Computed values

## nitrosyl fluoroborate ((NO)(BF4)) (space group Pnma, No. 62)
BSE on r2SCAN results
linear dichroism of the O K edge: 10.45 Mb
depth of the O K edge's first peak under the conduction band by the Bethe-Salpeter equation: 7.7 eV